DFT results

FeS in P63/mmc by PBEsol (remark: doubtful) => mean Fermi velocity 2.506 10⁵ m/s
Zn3Sb4O6F6 in I-43m by r2SCAN => elastic constant (C11) 126 GPa, elastic constant (C12) 58.7 GPa, elastic constant (C44) 27.4 GPa
CaNi2O4 in P2/c, T = 600 K by r²SCAN+U => frequency below which heat is carried in 100 nm grains (50%) 84 cm-1, frequency below which heat is carried in 100 nm grains (90%) 256 cm-1
Hf3ZrTiN5 in R3m, S substituting for N (site 2 of 5), 1 in 20 by r2SCAN => lattice constant a 3.202 Å, lattice constant c 39.13 Å, mean distance from the doped site to its 6 nearest neighbours 2.455 Å, change in volume per atom 2.442 %
Rb3PbMg2Cl9 in P-3m1 by r²SCAN shifted to the HSE06 gap with spin–orbit coupling => refractive index at long wavelengths 1.75, electronic permittivity 3.07, refractive index at 589 nm 1.79, birefringence at long wavelengths 0.015, birefringence at 589 nm 0.016, Abbe number 28
Ti9SnO20 in C2/m by r²SCAN shifted to the HSE06 gap => onset of direct absorption at 1 per μm 4.00 eV, calculated onset above band gap 0.56 eV, onset of direct absorption at 10 per μm 4.29 eV, direct absorption at 589 nm 0.00 per μm, efficiency of an ideal solar cell 0.5 μm thick by direct absorption 0.2 %
Cu2ZnSiS4 in Pmn21 by r2SCAN => strongest Raman line 383 cm-1, strongest Raman line percent of area 34, strongest Raman line efficiency 1300 ×10⁻⁹ per cm per sr, total Raman efficiency 3700 ×10⁻⁹ per cm per sr, mean electronic permittivity 6.69
Sr4FeOsO8 in Cmmm by HSE06 => sizes of the largest moments within atomic spheres (Fe) 3.98 μB, sizes of the largest moments within atomic spheres (Os) 1.36 μB, sizes of the largest moments within atomic spheres (O) 0.19 μB
TiHfCN in Pmm2 by MACE-MPA-0 (machine-learned potential) => lowest optical phonon at the zone centre (negative if imaginary) 86.98 cm⁻¹
C11H10O2 in P-1 by r²SCAN+rVV10 shifted to the HSE06 gap => refractive index at long wavelengths 1.83, electronic permittivity 3.35, refractive index at 589 nm 1.91, birefringence at long wavelengths 0.570, birefringence at 589 nm 0.700, Abbe number 12
RbEuSb in P4/nmm by r²SCAN+rVV10 => energy above hull 20 meV/atom, cohesive energy 2.93 eV/atom, density 4.64 g/cm³, formation energy with spin-orbit coupling -0.919 eV/atom
Mg2In in P-62m, (11-20) facet, outermost layer 2 Mg, subsurface Mg by r2SCAN => work function 3.8 eV